First-principles data

Formula	Symmetry	Functional	Result
BaAgFeAs₂	F222	PBEsol	magnetic moment per formula unit 0.00 μB
LaRh₃B₂	P6/mmm	r²SCAN+rVV10	net magnetisation per formula unit 0.00 Bohr magnetons